FeCu4Se2S2 in Fmm2; HSE06 (remark: another spin order may be lower); magnetic moment per formula unit: 4.00 μB
TcZn15Sn16Sb16P16 in P1; r2SCAN+rVV10; magnetic moment per formula unit: 0.00 μB
CrGe in Pnma; r²SCAN; magnetic moment per formula unit: 0.00 μB
RePtSe2Te2 in P-3m1; LDA; magnetic moment per formula unit: 0.28 μB
ErPd2Si2 in I4/mmm; HSE12s (remark: other calculations of this phase find no net moment); magnetic moment per formula unit: 3.04 μB
Ca3Ag3AuP2 in P-62m; r²SCAN; magnetic moment per formula unit: 0.51 μB
TaCo2In in Fm-3m; r²SCAN; magnetic moment per formula unit: 2.0 μB
Sr7Cu16HgO24 in Pmm2; r2SCAN+U; magnetic moment per formula unit: 0.00 μB
LiPdH2 in P4/mmm; r²SCAN; magnetic moment per formula unit: 0.00 μB
CdZnS2 in Pmn21; r2SCAN+rVV10; magnetic moment per formula unit: 0.00 μB
LaMnF6 in C2/c; HSE06 (remark: the magnetic order is undecided); magnetic moment per formula unit: 4.0 μB
TmAsS in Pnma; r²SCAN (remark: 4f moments left out); magnetic moment per formula unit: 0.00 μB
CeCo9Si4 in I4/mcm; r²SCAN (remark: the magnetic order is undecided); magnetic moment per formula unit: 10.95 μB
Cs2MoSiN4 in F-43m; HSE06; magnetic moment per formula unit: 0.00 μB
CuPt-ordered GaAlAs2 in R3m; r2SCAN+rVV10; magnetic moment per formula unit: 0.00 μB
Sc18Co8Ga4GeSi in P4/mmm; r²SCAN (remark: the magnetic order is undecided); magnetic moment per formula unit: 9.25 μB
HgScCl4 in P-1; r2SCAN+rVV10; magnetic moment per formula unit: 0.00 μB
Ag3RhHfO5 in Pc; r²SCAN; magnetic moment per formula unit: 0.00 μB
MgNi2Pd9Te2 in P4mm; PBEsol (remark: the magnetic order is undecided); magnetic moment per formula unit: 2.20 μB
KSn2VF8 in P-1; r2SCAN+U+rVV10; magnetic moment per formula unit: 2.00 μB
HfNi4P2 in P42/mnm; r²SCAN; magnetic moment per formula unit: 0.00 μB
CoRh2 in P-62m; r²SCAN; magnetic moment per formula unit: 3.70 μB
CdNiO3 in P63/mmc; r2SCAN+U; magnetic moment per formula unit: 0.00 μB
VPtSSe3 in P3m1; r2SCAN+D3(BJ)-ATM (remark: another spin order may be lower); magnetic moment per formula unit: 1.28 μB
PbCa2CuSi2O8 in P-3m1; MVS (remark: another spin order may be lower); magnetic moment per formula unit: 1.00 μB
CoPt2Cu in R-3m; r²SCAN; magnetic moment per formula unit: 2.43 μB
BiVS3 in Pnma; r2SCAN+rVV10; magnetic moment per formula unit: 2.0 μB
Cu3Au13 in Amm2; r²SCAN; magnetic moment per formula unit: 0.00 μB
Li2BaS2 in I4/mmm; r²SCAN; magnetic moment per formula unit: 0.00 μB
LaBiAl2O6 in Pmc2_1; HSE06; magnetic moment per formula unit: 0.00 μB
PuOCl in P4/nmm; optB86b-vdW+U; magnetic moment per formula unit: 5.00 μB
Ca2ZrCl8 in P21/c; r2SCAN+rVV10; magnetic moment per formula unit: 0.00 μB